First-principles data

Within r2SCAN+U, β-FeMoO4 (space group C2/m) is found to have a volume of the conventional unit cell of 661.9 Å³ and a number of formula units Z of 8.